orthorhombic Al₁₂CoMn in Amm2; r²SCAN; formation energy relative to the convex hull: 27 meV per atom; cohesive energy (E_coh): 3.80 eV atom⁻¹; D(E_F): 0.26 per eV per atom; bare linear specific-heat coefficient γ_b: 8.5 mJ/(mol K²); calculated density: 3.50 g cm⁻³